Computed values

Crystal & Symmetry & Functional & Remark & Result \\
\hline
Ta$_{4}$Tc & I4/m, no. 87 & DFT (r2SCAN) & - & unit cell volume (10 atoms) 171.8 Å³ \\
YUO$_{4}$ & I4$_{1}$/amd, no. 141 & r2SCAN+U & - & cell volume 305.0 Å³; number of formula units Z 4 \\
MgCdZn$_{3}$S$_{5}$ & R3m, no. 160 & SG4 & - & unit-cell volume (hexagonal axes, 30 atoms) 626.2 Å³ \\
Sc$_{6}$Al$_{2}$CN & Fm$\bar{3}$m, no. 225 & DFT (r2SCAN) & - & unit-cell volume (Z = 4) 705.7 Å³ \\
Ge$_{5}$SnS$_{5}$Te & P3m1, no. 156 & DFT (r2SCAN) & doubtful: it relaxed to a cell whose proportions differ from the given one's by over 8% & conventional cell volume 310.0 Å³; number of atoms in the cell 12 \\
NbW$_{3}$Se$_{8}$ & Pm, no. 6 & rev-vdW-DF2 & - & unit-cell volume 252.8 Å³; number of atoms in the cell 12 \\
AlBiSe & P21/m & HSE06+D3 & - & volume of the unit cell 182.3 Å³; number of atoms in the cell 6 \\
K2CaZrSe4 & P2/c & r2SCAN+rVV10 & - & unit cell volume 441.8 Å³; number of formula units Z 2 \\
In$_{3}$AsS$_{3}$ & Cm, no. 8 & PET-OMAD-S (machine-learned potential) & - & cell volume (Z = 2) 387.7 Å³ \\
La$_{2}$WO$_{6}$ & P2$_{1}$/c, no. 14 & r2SCAN+U & - & volume of the unit cell 737.1 Å³; number of formula units Z 6 \\
YMoN$_{3}$ & Ama2, no. 40 & DFT (r2SCAN) & - & unit cell volume 292.2 Å³; number of atoms in the cell 20 \\
ordered RuAl$_{0.5}$Ga$_{0.5}$ & P4/mmm, no. 123 & hybrid DFT (HSE06) & - & volume of the unit cell 53.02 Å³; number of atoms in the cell 4 \\
Co$_{3}$Pd & P4/mmm, no. 123 & PET-OMat-S (machine-learned potential) & - & unit cell volume (4 atoms) 48.32 Å³ \\
V2WO8 & P1 & DFT-PBEsol & - & conventional cell volume (Z = 1) 140.7 Å³ \\
TaV$_{3}$P$_{4}$ & Cm, no. 8 & DFT-PBEsol & - & cell volume V (Z = 2) 217.3 Å³; volume per atom 13.58 Å³ \\
CaPt$_{2}$ZnGe & P4/nmm, no. 129 & DFT-PBEsol & - & unit cell volume 181.1 Å³; number of formula units Z 2 \\
Heusler MnCo2Si & Fm-3m & MACE-MPA-0 (machine-learned potential) & - & unit cell volume 176.2 Å³; number of atoms in the cell 16 \\
HfSn$_{2}$SiO$_{8}$ & Pmmm, no. 47 & SevenNet-0 (machine-learned potential) & - & cell volume V (24 atoms) 276.0 Å³; volume per atom 11.50 Å³ \\
CrTiO$_{3}$ & R$\bar{3}$, no. 148 & DFT (r2SCAN) & - & cell volume V (hexagonal axes, 30 atoms) 302.1 Å³; volume per atom 10.07 Å³ \\
β-gold monoselenide & - & optB86b-vdW & - & volume of the unit cell 185.6 Å³; number of formula units Z 4; volume per atom 23.20 Å³ \\
Ba2Au3GaSb4 & P-4m2 & r2SCAN+rVV10 & - & unit-cell volume 266.7 Å³; number of formula units Z 1 \\
TiSnSe4 & P2/m & PBE+D3(BJ) & - & volume of the unit cell (Z = 1) 140.2 Å³; volume per atom 23.37 Å³ \\
cubic strontium titanate & Pm$\bar{3}$m, no. 221 & vdW-DF-cx & - & unit cell volume (Z = 1) 59.61 Å³ \\
Ba$_{2}$Bi$_{2}$O & Pccm, no. 49 & DFT (r2SCAN) & - & conventional cell volume 382.9 Å³; number of formula units Z 2; volume per atom 38.29 Å³ \\